We ran HSE06 on tetragonal calcium lead titanium oxide Ca7PbTi8O24 in I-4m2, No. 119 and found that its net moment is 0.00 μB/formula unit. We ran r2SCAN+D4 on monoclinic diarsenic trioxide (As2O3) in P2_1, No. 4 and found that its net moment is 0.00 μB/formula unit. When triclinic lithium thallium gadolinium chloride LiTl2GdCl6 in P-1, No. 2 is calculated with r2SCAN+rVV10, the net moment is 7.0 μB/formula unit. We ran HSE03 on tetragonal manganese gallium germanide Mn2GaGe in I4mm, No. 107 and found that its net moment is 7.35 μB/formula unit. We ran r2SCAN on cubic Co3Al intermetallic in Fm-3m, No. 225 and found that its net moment is 4.87 μB/formula unit. We ran r2SCAN on tetragonal Li15Gd2Cu3 intermetallic in P4/mmm, No. 123 and found that its net moment is 0.00 μB/formula unit. We ran r2SCAN on Hf2W2AlC3 in P63/mmc and found that its net moment is 0.00 μB/formula unit. We ran HSE03 on Zr4Cr3N7 in C2/m (remark: another spin order may be lower) and found that its net moment is 8.01 μB/formula unit.